Calculated properties

According to HSE06, a random substitutional alloy of Sr4Hf0.286Ti2.714O10 (No. 139) has a calculated bandgap energy of 3.41 eV.
According to r²SCAN, calcium phosphide (CaP5) (No. 11) has a C46 of -5.8 GPa.
At the r²SCAN level, calcium niobium nitride (CaNbN2) (No. 166) (remark: metallic, and in good metals electrons carry most of the heat) shows a ratio of bulk to shear moduli (K/G) of 1.40, a longitudinal wave speed c_L of 8.53 km/s, a shear wave velocity of 5.16 km/s, a mean sound velocity v_m of 5.71 km/s, a Debye temp. of 740 K and a minimum lattice contribution to the thermal conductivity of 2.0 W/m·K.
At the r2SCAN shifted to the HSE06 gap level, GdTbO2S (P3m1) (remark: 4f levels left out) shows a direct optical absorption onset E_onset at 1 μm⁻¹ of 4.60 eV, a calculated optical absorption onset relative to E_g of 0.52 eV, a direct optical absorption onset E_onset at 10 μm⁻¹ of 5.13 eV, an optical absorption coefficient for vertical transitions at a wavelength of 589 nm of 0.00 per μm and an ideal PCE at 0.5 μm absorber thickness (direct transitions only) of 0.0 %.
According to GW (G0W0 from r2SCAN), Ba2GeSe4 (No. 11) has a calculated direct band gap of 2.94 eV, a QP renormalization factor Z_VBM of 0.78, a quasiparticle weight at the conduction band minimum of 0.80, a calculated band gap in the presence of spin-orbit coupling of 2.89 eV and a calculated SOC-corrected minimum direct gap of 2.89 eV.
At the r2SCAN+D3 level, S63Sb24Ge13 glass (remark: a learned potential made the glass) shows a calculated bandgap without tail states of 2.28 eV.
At the HSE06 level, the carbon-aluminum pair (C_{O}–Al_{Ga}) in monoclinic gallium sesquioxide (remark: shallow levels aren't counted) shows a lowest stable net charge of -2 e.
At the r²SCAN level, In3PAsN (No. 44) shows a lowest Γ-point phonon frequency excluding acoustic modes (imaginary reported as negative) of 49.88 cm-1.
At the r²SCAN level, the La-Rh-Al compound LaRhAl (No. 189) shows a mean atomic volume of 21.0 Å³/atom.
According to r²SCAN, the Ca-Y-Zn compound CaY2Zn3 (No. 123) (remark: metallic, and in good metals electrons carry most of the heat) has a ratio of bulk to shear moduli (K/G) of 1.57, a longitudinal wave speed c_L of 4.46 km/s, a shear wave velocity of 2.62 km/s, a mean sound velocity v_m of 2.90 km/s, a Debye temp. of 303 K and a minimum lattice contribution to the thermal conductivity of 0.66 W/m·K.
At the r²SCAN level, argyrodite Cu8SiS6 shows a hole effective mass along c of 1.7 m_0, a b-axis hole mass m_h,b of 1.8 m_0 and a hole eff. mass (a direction) of 3.1 m_0.
According to r²SCAN, sodium lanthanum phosphide (Na3LaP2) (No. 164) has an E above hull of 60 meV per atom, a cohesive energy per atom of 3.18 eV/atom and a mass per unit volume of 3.33 g/cm³.